First-principles data

When CaY<sub>2</sub>S<sub>4</sub> (Pnma) (at a temperature of 300 K) is calculated with r2SCAN, the third-order force as a percentage of the second-order force for classical thermal displacements is 18, the four-phonon percentage of the total scattering rate of heat-carrying phonons is 5 and the wave-like tunneling share of κ<sub>L</sub> in percent is 8.
We ran r2SCAN on Zr<sub>5</sub>Sn<sub>3</sub>Si (P6<sub>3</sub>/mcm) and found that its minimum Zr–Si interatomic distance is 2.67 Å, its shortest Zr–Zr distance is 2.94 Å and its minimum Zr–Sn interatomic distance is 3.01 Å.
When CoIr3Ga4 (I4/mmm) is calculated with r2SCAN, the maximum spin moment within an atomic sphere is 1.34 Bohr magnetons.
We ran r2SCAN+rVV10 on a statistically disordered mixed crystal of Pb<sub>0.5</sub>Sn<sub>0.5</sub>O (P4/nmm) and found that its ΔH<sub>mix</sub> is -13.9 meV per atom, its ΔH<sub>mix</sub>/[x(1 − x)] is -0.111 eV per shared site, its calculated density is 7.99 g/cm3 and its departure of the cell volume from Vegard's law (positive if larger) is 0.8 %.
When a-SnO<sub>2</sub>-ZnO (26 mol% ZnO, balance SnO<sub>2</sub>) is calculated with r2SCAN+rVV10 (remark: a learned potential made the glass), the harmonic heat capacity at 500 K is 0.462 J g⁻¹ K⁻¹ and the harmonic heat capacity at 600 K is 0.476 J g⁻¹ K⁻¹.
We ran r2SCAN on TiRh<sub>2</sub>Si (I4/mmm) and found that its DOS within ~0.4 eV of E<sub>F</sub> is 0.481 states/eV per atom.
We ran r2SCAN on MgPdAl (Pnma) and found that its reflectance dip wavelength is 420 nm and its R at the reflectance dip is 43 %.
We ran r2SCAN on Cu<sub>2</sub>TiAl (Fm-3m) and found that its Bader partial charge averaged over Cu sites is -1.31 e, its Bader partial charge averaged over Ti sites is 1.34 e and its Bader partial charge averaged over Al sites is 1.28 e.
We ran r2SCAN on Ca4Mg3In (R-3m) and found that its density of states at the Fermi level is 0.70 per eV per atom.
We ran r2SCAN on Ca<sub>3</sub>Al<sub>2</sub>Ge<sub>2</sub> (Immm) and found that its resistivity ρ at 300 K is 49.0 μΩ-cm.
We ran r2SCAN+rVV10 on Ca6As2PN (P21/c) and found that its splitting of the top two valence bands is 0.00 eV.
We ran r2SCAN on YPdIn (P-62m) and found that its Bader partial charge averaged over Y sites is 1.68 e, its Bader partial charge averaged over Pd sites is -1.43 e and its Bader partial charge averaged over In sites is -0.26 e.
When Cs<sub>2</sub>Eu(CO<sub>3</sub>)<sub>2</sub> (R-3m) is calculated with r2SCAN, the energy above hull (E<sub>hull</sub>) is 12 meV per atom, the cohesive energy (E<sub>coh</sub>) is 5.36 eV per atom and the calculated density is 4.68 g/cm3.
We ran r2SCAN on V2CrN (P63/mmc) (on the lattice of Ti2CrN) (remark: doubtful) and found that its DOS within ~0.2 eV of E<sub>F</sub> is 0.841 states/eV per atom, its spin polarization ratio near the Fermi energy is -13.28 % and its largest on-site spin moment is 3.371 Bohr magnetons.
When germanium monoselenide (GeSe) (Cmcm) is calculated with r2SCAN+rVV10, the in-plane electron effective mass is 1.4 m₀, the DOS effective mass m<sub>d</sub>* of the conduction band is 0.90 m₀, the electron effective density of states (Nc) at 300 K is 2.1e+19 per cm³, the energy difference between the first and second conduction bands is 0.96 eV, the hole effective mass is 0.12 m₀ and the hole effective mass parallel to the layers is 0.086 m₀.
We ran r2SCAN on Sr<sub>3</sub>La<sub>2</sub>N<sub>4</sub> (C2/m) and found that its Bader partial charge averaged over Sr sites is 1.40 e, its Bader partial charge averaged over La sites is 1.59 e and its Bader partial charge averaged over N sites is -1.85 e.
We ran r2SCAN on Na2MnInSe4 (P2/m) and found that its mean Na Bader volume is 9.7 Å^3, its mean Mn Bader volume is 11.8 Å^3, its mean In Bader volume is 16.2 Å^3 and its mean Se Bader volume is 33.8 Å^3.
When dinickel germanide (Ni<sub>2</sub>Ge) (P6<sub>3</sub>/mmc) (ε<sub>biax</sub> = -1% in the (11-20) plane) is calculated with PBEsol, the calculated bandgap energy is 0.00 eV.
When Ni<sub>2</sub>AgCu<sub>3</sub> (P4/mmm) is calculated with PBEsol, the DOS within ~0.2 eV of E<sub>F</sub> is 0.944 states/eV per atom, the G<sub>H</sub> is 49.81 GPa, the VRH Young's modulus is 136.4 GPa, the elastic stiffness constant C<sub>11</sub> is 245.2 GPa, the elastic stiffness constant C<sub>12</sub> is 110.8 GPa and the elastic stiffness constant C<sub>13</sub> is 166.1 GPa.
We ran r2SCAN+rVV10 on Rb2TiBr4F2 (I4/mmm) and found that its calculated min. direct gap is 1.82 eV.
We ran r2SCAN on LiTlNd<sub>2</sub>Mo<sub>4</sub>O<sub>16</sub> (C2/c) and found that its mean Li Bader volume is 3.4 Å^3, its mean Tl Bader volume is 28.2 Å^3, its mean Nd Bader volume is 16.0 Å^3, its mean Mo Bader volume is 9.9 Å^3 and its mean O Bader volume is 14.7 Å^3.
When Mg3As2 (R-3c) is calculated with r2SCAN, the number of 4s electrons per arsenic atom in filled states is 1.8, the occupied As 4s band center relative to the valence band maximum is -10.27 eV, the number of 4p electrons per arsenic atom in filled states is 5.0 and the occupied As 4p band center relative to the valence band maximum is -2.09 eV.
When Sc<sub>5</sub>BiSb<sub>3</sub>Te (Cmcm) is calculated with PBEsol, the enthalpy of formation is -0.98 eV per atom.
When the (031) surface of Pd2CoSi (Pnma) is calculated with r2SCAN, the workfunction is 4.77 eV.